Computed values

| formula | functional | remark | EF − Ev at the interface [eV] |
|---|---|---|---|
| crystalline MoTiN2 on amorphous Al2O3 | r2SCAN with HSE06 band edges | a learned potential made the glass; doubtful | 4.589 |
| largely disordered Ca3Ir on amorphous ZrO2 with 7 O/nm² between them | r2SCAN with HSE06 band edges | a learned potential made the glass; doubtful | 4.452 |
| a-Al2O3 with a Sr3Ca metal gate | r2SCAN with HSE06 band edges | a learned potential made the glass; doubtful | 5.172 |
| a-Al2O3 with a largely disordered Mg3Ba metal gate | r2SCAN with HSE06 band edges | a learned potential made the glass; doubtful | 5.221 |